* monoclinic Sc$_2$Rh$_2$Zn in C2/c, monoclinic: r2SCAN real part of the dielectric constant at a wavelength of 633 nm 4.0, imaginary part of the dielectric function at 633 nm 20
* hexagonal Sc$_2$MnRu$_3$ in P6$_3$/mmc, hexagonal: r2SCAN maximum local spin magnetic moment μ$_{spin}$ within a sphere 3.18 Bohr magnetons, altermagnetic stabilisation energy, min E$_{other}$ − min E$_{AM}$ -57 meV per magnetic atom
* ilmenite-type nickel(II) titanate, at the r2SCAN+U geometry: TASK calculated smallest valence-to-conduction band separation at the same k-point 2.26 eV
* orthorhombic Sr$_2$YIn$_3$ in Cmmm, orthorhombic: r2SCAN color coordinate L* 83, a* -2, b* 1, chroma (C*$_{ab}$) 2
* C₅H₉EuN₂O₈ in C222₁: r2SCAN+rVV10 shifted to the HSE06 gap long-wavelength refractive index 1.56, electronic contribution to the dielectric constant 2.44, refractive index at a wavelength of 589 nm 1.58, long-wavelength birefringence 0.058, refractive-index anisotropy at 589 nm 0.063, Abbe number (ν$_d$) 32
* orthorhombic Mn$_2$PdPt (201) surface in Cmmm, orthorhombic: r2SCAN surface energy γ 1.91 J/m2
* LaAg2BiO2Se2 in P4mm: r2SCAN n (E ⊥ c) 3.060, refractive index for polarisation parallel to the c-axis 2.866
* rock-salt CaO in Fm-3m, +1.8% shear strain between [110] and [001]: HSE06 calculated minimum vertical band gap 5.700 eV, strain energy 1.133 meV/atom, shear stress component 1.460 GPa [lab value: unstrained CaO (NaCl structure, Fm-3m): smallest direct gap = 6.88 eV (2 K, at X)]